Simulation summary

1. BiMn2Na3O6 [P-1, #2]: r²SCAN+U+rVV10 enthalpy of formation -1.80 eV/atom